Calculated properties

At the r2SCAN+U level, MnIrAsO6 (P-31c) shows a bulk modulus B0 of 130 GPa.

According to r²SCAN, tetragonal PdPt2AgB (P4/mmm) has a bulk modulus B0 of 187 GPa.

According to r²SCAN, tetragonal ZrFeGe2 (P4/nmm) has a bulk modulus B0 of 127 GPa.

According to r²SCAN, cubic TaW31 (Fm-3m) has a bulk modulus B0 of 319 GPa.

At the r²SCAN level, cubic Ni8Zn36Ga5 (P-43m) shows a bulk modulus B0 of 115 GPa.

At the r²SCAN level, monoclinic OsSi2P4 (Pc) shows a bulk modulus B0 of 153 GPa.

At the r²SCAN level, Ca5Au4In (P4/mmm) shows a bulk modulus B0 of 51 GPa.

According to r2SCAN+U, cubic LiTl2MoF6 (Fm-3m) has a bulk modulus B0 of 52 GPa.

According to r²SCAN, monoclinic B8O (Cm) has a bulk modulus B0 of 216 GPa.

According to r²SCAN, Pd6CuAg2 (C2/m) has a bulk modulus B0 of 159 GPa.

According to MACE-MPA-0 (machine-learned potential), orthorhombic Pb2ZrTiO6 (Pmm2) (remark: doubtful: it relaxed to a cell whose proportions differ from the given one's by over 8%) has a bulk modulus B0 of 64 GPa. In the lab, PbZr0.5Ti0.5O3 (alloy) shows a bulk modulus of 76 GPa (ceramic, sample possibly porous).

At the r²SCAN level, cubic Na3Co4Sn13 (Pm-3n) shows a bulk modulus B0 of 67 GPa.